First-principles data

compound, symmetry, system, functional, remark, result
orthorhombic Ca₂GaAlO₅, #46, -, r²SCAN, -, strongest Raman line 713 cm-1; strongest Raman line percent of area 48; strongest Raman line efficiency 82 ×10⁻⁹ per cm per sr; total Raman efficiency 170 ×10⁻⁹ per cm per sr; mean electronic permittivity 3.42
tetragonal BaPdPtGa₂, #129, -, r²SCAN, -, permittivity at 633 nm (ε1) -7.8; permittivity at 633 nm (ε2) 13
monoclinic Ni₃AgSn₂Bi, #8, -, MACE-MPA-0 (machine-learned potential), without LO-TO splitting, highest zone-center phonon frequency 211 cm-1
rhombohedral ordered ZnSe₀.₅S₀.₅, #160, Sᵢ, r2SCAN with HSE06 band edges, -, zero phonon line (electron capture at charge +1) 2.32 eV; relaxation energy (electron capture at charge +1) 0.36 eV; mean phonon energy (electron capture at charge +1) 32 meV; lower bound on the Huang Rhys factor (electron capture at charge +1) 11.2; emission peak if radiative (electron capture at charge +1) 1.96 eV
tetragonal Rb₂CaCl₂I₂, #139, "(001) biaxial strain, ε = -1%", DD-RSH-CAM, -, calculated smallest direct gap 6.856 eV
tetragonal CaCm₂S₄, #122, -, r²SCAN, -, electron mass (in the ab plane) 0.99 m_e; electron mass (along c) 1.2 m_e
tetragonal Sc₂Sb, #129, -, HSE06, -, calculated band gap 0.00 eV
InAsSe3, C2/m, interstitial Se, r2SCAN+rVV10 with HSE06 band edges, further charges may be stable, transition level above valence band (0/-2) 0.74 eV; transition level below conduction band (0/-2) 0.13 eV
C14H20CoN8O8, P-1, -, r2SCAN+rVV10, -, calculated band gap 1.06 eV
InGeNbO6, P42nm, at 300 K, r²SCAN, -, frequency below which heat is carried in 100 nm grains (50%) 107 cm-1; frequency below which heat is carried in 100 nm grains (90%) 245 cm-1
tetragonal Zn₂GeSe₄, #121, evaluated at temperature T = 600 K, r²SCAN, -, frequency below which heat is carried in 100 nm grains (50%) 45 cm-1; frequency below which heat is carried in 100 nm grains (90%) 84 cm-1
rhombohedral ordered SrMg₁.₅Zn₀.₅, #166, -, r²SCAN, -, states at the Fermi level 0.75 per eV per atom
BaAg2CuF6, P21/c, -, r²SCAN, -, site moments (Cu) 0.77 μB
monoclinic Y₂CoReCSi₂, #8, -, PET-OMat-S (machine-learned potential), without LO-TO splitting, highest zone-center phonon frequency 882 cm-1
orthorhombic SrPt₃In₃, #59, -, r²SCAN, -, states at the Fermi level 0.46 per eV per atom
alpha1-chromium(II) diphosphate, -, -, r2SCAN+U, -, energy above hull 39 meV/atom; density 3.52 g/cm³
C15 YIr₂, -, -, r²SCAN, -, unscreened plasma energy of free electrons 2.64 eV; lowest plasmon 12.67 eV; plasmonic quality −ε1/ε2 at 633 nm 0.17; sunlight absorbed by an opaque piece 34 %; daylight through a 10 nm film 13 %; mean interband ε2 from 800 to 2500 nm 61
monoclinic Cu₂CdSiSe₂S₂, #5, Cu 2p3/2, HSE06, -, binding energy from the valence band top 929.51 eV
cubic La₅Ru₃Al₂, #199, -, r²SCAN, -, shear modulus 23.6 GPa; Young's modulus 63.8 GPa; Poisson ratio 0.35; density 7.09 g/cm³; hydrostatic bulk modulus 72.3 GPa; universal anisotropy index 0.39
Mn2Ni3Ag, P4/mmm, -, PBEsol, -, density 8.895 g/cm³; mean distance to the nearest neighbour 2.465 Å; lattice constant a 2.910 Å; lattice constant c 8.680 Å; mean distance from the Mn site to its 12 nearest neighbours 2.599 Å
CuAl2-type AgIn₂, -, -, r²SCAN, -, highest phonon frequency 170 cm-1; mean phonon frequency 80 cm-1; Debye temperature of the mean phonon frequency 154 K; widest phonon gap 0 cm-1; zero point energy 14.9 meV/atom; isochoric specific heat at 298 K 0.218 J/(g K)
orthorhombic SrVO₃Cl, #62, evaluated at temperature T = 600 K, r²SCAN, -, cubic forces at classical thermal displacements percent of harmonic 21; four phonon percent of heat carrying phonons scattering 18; tunnelling percent of conductivity 34
amorphous Ta0.9La0.1O2.4 on GaSb, -, -, dielectric-dependent PBE0, a learned potential made the glass; this method failed its lab check, calculated insulator gap 5.572 eV
La2RuGe2, C2/m, -, r²SCAN, -, field gradient Vzz (Ru) -3.31 ×10²¹ V/m²; field gradient's asymmetry (Ru) 0.31; quadrupole coupling size (Ru) 36.9 MHz; highest NQR line (Ru) 10.9 MHz
orthorhombic La₃BiO₆, #63, -, the Bethe-Salpeter equation (on r2SCAN's bands), -, binding energy of the lowest singlet exciton by the Bethe-Salpeter equation 0.445 eV; separation of the lowest singlet from the first that isn't dark 0.000 meV; height of the lowest singlet exciton above the lowest triplet 372.3 meV
monoclinic Ag₃NpI₂Br₆, #12, -, r2SCAN+rVV10, -, states at Fermi level with spin-orbit coupling 0.45 per eV per atom
monoclinic Tl₃Sr₂USe₆, #12, -, HSE06, -, calculated least direct gap 1.85 eV
cubic TaRuIrZn, #216, -, r²SCAN, -, formation energy -0.59 eV/atom
monoclinic strontium gallate, #14, "(10-1) surface, outermost layer half a plane of Sr, subsurface 2 O, from the bulk band edges", r²SCAN, -, surface ionization energy 5.29 eV
orthorhombic Zr₃O₃N₂, #36, -, r²SCAN, -, largest shear thickness coupling k2 0.7 %; largest clamped film e31f 0.23 C/m²; largest harvesting figure 0.25 GPa
orthorhombic ErPtZn, #62, -, r²SCAN, -, interband ε2 (3 eV) 11; interband ε2 (5 eV) 6.0
tetragonal vanadium diantimonide, #140, -, r²SCAN, -, log moment slope with log volume 2.10; hydrostatic bulk modulus 69.4 GPa